Within r2SCAN+rVV10, NbOIBr (C2, #5) is found to have an energy above hull of 0.0 meV/atom, a cohesive energy of 4.76 eV/atom, a density of 5.27 g/cm³ and a formation energy with spin-orbit coupling of -1.620 eV/atom.
Rb2CoBr2F2 (C2/m, #12) was studied in r2SCAN+U+rVV10, where its electrons per atom (filled shells, F 2p) equals 5.8 and its band centre from the valence band top (filled shells, F 2p) equals -2.92 eV.
CaSc2FeO6 (R-3, #148) was studied in PBEsol, where its formation energy equals -2.7 eV/atom.
Within r2SCAN, NdFe2Al (Pmma, #51) (remark: 4f moments left out; the magnetic order is undecided) is found to have a largest atomic moment of 2.53 μB, a magnetisation of 0.66 T, a size of the spin polarisation at Fermi level of 4 % and a lead of parallel spins over the best other order of 1 meV per magnetic atom.
NaCrGe2O6 (C2/c, #15) was studied in r2SCAN+U, where its magnetisation equals 0.31 T.
Within GFN1-xTB (tight binding), ordered InAs0.8Sb0.2 (I-4m2, #119) (remark: without LO-TO splitting) is found to have a highest zone-center phonon of 233 cm-1.
Sr2FeCrO6 (P1, #1) was studied in r2SCAN+U, where its mean Bader charge (Sr) equals 1.63 e, its mean Bader charge (Fe) equals 1.92 e, its mean Bader charge (Cr) equals 2.19 e and its mean Bader charge (O) equals -1.23 e.
LaYNiS5 (Pmc21, #26) was studied in r2SCAN+rVV10, where its density equals 4.73 g/cm³, its energy above competing phases equals 113 meV/atom, its cohesive energy equals 5.23 eV/atom and its states at Fermi level equals 0.15 per eV per atom.
Within r2SCAN, RbVO2(SO4) (P212121, #19) is found to have an electrons per atom (filled shells, Rb 4p) of 6.0, a band centre from the valence band top (filled shells, Rb 4p) of -7.88 eV, an electrons per atom (filled shells, V 3d) of 2.9, a band centre from the valence band top (filled shells, V 3d) of -3.18 eV, an electrons per atom (filled shells, S 3p) of 1.2 and a band centre from the valence band top (filled shells, S 3p) of -5.91 eV.
LuWO4 (P2/c, #13) ((010) biaxial strain, ε = +1.6%) was studied in BEEF-vdW, where its volume equals 13 Å³/atom.
As substituting for P (site 2 of 4) in In5AlP4Sb2 (P1) (1 in 8) was studied in SevenNet-l3i5 (machine-learned potential), where its substitution energy equals 0.0 eV.
a (11-22)-oriented CaHg2 surface (P6/mmm, #191) was studied in r2SCAN, where its surface energy equals 0.7 J/m2.